DFT results

When tetragonal Cu1 F6 Pd1 Tl2 (I4/mmm) is calculated with r²SCAN+U, the largest spin moment within a sphere is 1.34 μB.

We ran r2SCAN on the (100) surface of Sr2Sn(OH)8 (P21/c) (ending in H (out of OH) over O, H, O (out of OH) and Sr, from the bulk band edges) and found that its surface ionization energy is 6.4 eV.